Computed values

Within r²SCAN+U, Ni3Mn2Ti(PO4)6 in P1 is found to have a nickel 3d occupation number per atom of 8.1, a normalized first moment of the occupied Ni 3d projected density of states about the VBM of -2.44 eV, a manganese 3d occupation number per atom of 4.9, a normalized first moment of the occupied Mn 3d projected density of states about the VBM of -3.88 eV, a titanium 3d occupation number per atom of 1.9 and a normalized first moment of the occupied Ti 3d projected density of states about the VBM of -4.44 eV.

Within DFT (r2SCAN), CaNiGeH in P4/nmm, No. 129 is found to have a hydrogen 1s occupation number per atom of 1.6 and an occupied H 1s band center relative to the Fermi level of -3.55 eV.